Computed values

DFT-r2SCAN gives GaHf6Sn2 (#189) (remark: metallic, and in good metals electrons carry most of the heat) a Pugh's ratio B/G of 1.77, a P-wave velocity V_P of 4.28 km/s, a transverse sound velocity of 2.43 km/s, an average sound velocity of 2.70 km/s, a Debye temperature θ_D of 290 K and a minimum lattice thermal conductivity κ_min of 0.66 W/m·K.

DFT-r2SCAN gives N2ScTi (#166) a Sc 3d orbital occupancy per atom of 1.5, an occupied Sc 3d band centre relative to E_F of -4.20 eV, a Ti 3d orbital occupancy per atom of 2.3, an occupied Ti 3d band centre relative to E_F of -4.03 eV, a N 2p orbital occupancy per atom of 4.2 and an occupied N 2p band centre relative to E_F of -4.74 eV.

DFT (LDA) predicts that the (0001) surface plane of In3Mg2 (#166) (12.2 Å thin film) has a vacuum work function of 4.37 eV.

DFT-r2SCAN gives Ba2Mn2N6Pu (#166) an enthalpy of formation of -0.85 eV atom⁻¹.

DFT-r2SCAN gives LaO5ScSr2 (#14) an enthalpy of formation of -3.33 eV atom⁻¹.

DFT-HSE06 predicts that Al on Si's site in clinopyroxene ZnSiO3 (C2/c) (remark: further charges may be stable) has a transition level ε(+1/0) measured from the VBM of 0.44 eV, a donor ionization energy (+1/0) of 5.10 eV, an acceptor ionization energy (0/−1) of 1.05 eV and a transition level ε(0/−1) measured down from the CBM of 4.50 eV.

DFT-r2SCAN predicts that hole self-trapping in wurtzite-stannite CZSiS (remark: no self-trapped carrier was found) has a polaron binding energy of 0.00 eV.

r2SCAN+rVV10 predicts that TiSi2(021) [Cmcm] on TlErS2(0001) has a shortest film–substrate distance of 2.87 Å and an interface dipole barrier of 1.15 eV.

PET-OMat-S (machine-learned potential) predicts that CaCoNiSi2 (#119) has a second-order elastic constant C44 of 78.37 GPa, a Hill-averaged Poisson ratio of 0.263, a longitudinal wave speed c_L in a polycrystal of 6.242 km/s, a transverse elastic wave velocity in the polycrystal of 3.541 km/s and a Debye temperature from elastic constants of 473.8 K.

PET-OMat-S (machine-learned potential) gives ordered AlAs0.4Sb0.6 (#160) a lowest optical-branch frequency at the BZ center (negative for an imaginary mode) of 39.14 cm-1.

DFT-HSE06 gives ordered Mg0.75Cd0.25As2 (#21) (remark: doubtful: it includes the strain energy of another functional's geometry) an excess enthalpy over a mechanical mixture of I4122 CdAs2 and I4122 MgAs2 of -0.149 meV atom⁻¹.

DFT-r2SCAN gives Li2BaCd2Ge2 (R-3m) an ε_1 at 633 nm of 4.5 and an imaginary permittivity ε″ at 633 nm of 16.

DFT-r2SCAN predicts that K2O6PbTe (#146) has a K 3p orbital occupancy per atom of 6.0, a K 3p-band center vs. VBM (occupied states) of -11.19 eV, a Pb 6s orbital occupancy per atom of 1.0, a Pb 6s-band center vs. VBM (occupied states) of -6.56 eV, a Pb 6p orbital occupancy per atom of 0.9 and a Pb 6p-band center vs. VBM (occupied states) of -3.04 eV.

DFT-r2SCAN gives C4MoTi4 (#87) a C_abs/V of a small sphere in water (400–700 nm) of 13 μm²/μm³ and a C_abs/V of a small sphere in water (700–1350 nm) of 6.4 μm²/μm³.

DFT-r2SCAN gives AlCoSi (#11) a lightness (L*) of 70, a CIE a* of 1, a yellowness (b*) of 2 and a chroma (C*_ab) of 2.

DFT-r2SCAN gives AlGa6Y2 (#164) a bare Drude plasma energy of 4.79 eV, a minimum principal-axis bare plasma energy ħω_p,min of 4.00 eV, a lowest plasmon excitation energy of 14.28 eV, a localized surface plasmon resonance quality factor −ε_1/ε_2 at 633 nm of 0.15, an α_s (opaque sample) of 33 % and a daylight transmittance of a 10 nm film of 14 %.

DFT-r2SCAN gives CaCd2Sb2 (P-3m1) (at 2 GPa) a calculated E_g (direct) of 0.699 eV.

DFT-r2SCAN predicts that DyNi2Si2 (#139) has a second-order elastic constant C11 of 255 GPa, a second-order elastic constant C12 of 76.0 GPa, a second-order elastic constant C13 of 108 GPa, a second-order elastic constant C33 of 242 GPa, a second-order elastic constant C44 of 91.9 GPa and a second-order elastic constant C66 of 61.0 GPa.

rev-vdW-DF2 gives Pt3SSe3Te2 (#8) (+2% equibiaxial strain in (001)) a DOS near E_F (about ±0.2 eV) of 0.325 states/eV per atom, a total energy per atom referenced to zero strain of 8.646 meV atom⁻¹ and a direction-averaged in-plane stress σ_ip (positive for tension) of 3.027 GPa.

r2SCAN+rVV10 with HSE06 band edges gives the PbSe(110)/cubic CdSe(110) interface a ΔE_v (PbSe relative to CdSe) of 0.996 eV.

r2SCAN+rVV10 gives As3Ba (#12) a nearest-neighbour spacing d(As–As) of 2.45 Å and a minimum Ba–As interatomic distance of 3.26 Å.

DFT-r2SCAN gives Sr2Rh2Ga (C2/c) a reflectance at 450 nm of 48 %, a reflectance at 550 nm of 52 %, a reflectance at 633 nm of 51 % and a reflectance at 650 nm of 50 %.

DFT-PBEsol predicts that DyHfRu3Sc (#99) has a shear modulus of elasticity of 71 GPa and a Young's modulus of 186 GPa.

DFT-r2SCAN predicts that B4MoTi3 (#6) has a second-order elastic constant C11 of 479 GPa, a second-order elastic constant C12 of 99.1 GPa, a second-order elastic constant C13 of 129 GPa, a second-order elastic constant C22 of 547 GPa, a second-order elastic constant C23 of 124 GPa and a second-order elastic constant C33 of 464 GPa.